First-principles data

formula  space group  theory  result
rock-salt BrCs  Fm-3m  PBE  cell volume (Z = 4) 402.2 Å³
Pt-Pd-Au compound PtPd6Au2  C2/m  MACE-MPA-0 (machine-learned potential)  cell volume (18 atoms) 288.9 Å³; volume per atom 16.05 Å³
CdI2-type Br2Co  -  r²SCAN  volume of the conventional unit cell (Z = 1) 77.10 Å³
Ba2YAlTe5 (barium yttrium aluminum telluride)  Cmc21  r²SCAN+rVV10  unit cell volume 1277 Å³; number of atoms in the cell 36; volume per atom 35.48 Å³
PuO3 (plutonium oxide)  Pm-3m  r²SCAN  conventional cell volume 68.48 Å³; number of atoms in the cell 4
AlCdGa3MgO8  R3m  MACE-MPA-0 (machine-learned potential)  cell volume V (hexagonal axes) 465.5 Å³; number of formula units Z 3; volume per atom 11.08 Å³
PbZrO3 (lead zirconium oxide)  P4mm  AM05  volume of the conventional unit cell 72.72 Å³; number of formula units Z 1; volume per atom 14.54 Å³
YZnFeO6 (yttrium zinc iron oxide)  P312  PBEsol  volume of the unit cell 102.6 Å³; number of formula units Z 1
CaCr4C4 (calcium chromium carbide)  I4/m  r²SCAN  conventional cell volume (18 atoms) 194.2 Å³
C26H18Cl6N2O2  P-1  r²SCAN+rVV10  cell volume V 624.8 Å³; number of atoms in the cell 54
zinc-blende GaAs  F-43m  RPBE  volume of the unit cell 195.9 Å³; number of formula units Z 4
CaGeN2  I-42d  r²SCAN  volume of the conventional unit cell (Z = 4) 210.1 Å³
Mn6Al2GaSi3 (manganese aluminum gallium silicide)  Immm  PBEsol  volume of the conventional unit cell 284.8 Å³; number of formula units Z 2
Sc2ZrC2  R-3m  r²SCAN  volume of the conventional unit cell (hexagonal axes) 244.0 Å³; number of formula units Z 3
MnCoB2 (manganese cobalt boride)  P21/m  SevenNet-l3i5 (machine-learned potential)  unit cell volume 64.32 Å³; number of atoms in the cell 8
S4SeSn  P2/m  rVV10  unit cell volume (6 atoms) 136.4 Å³; volume per atom 22.73 Å³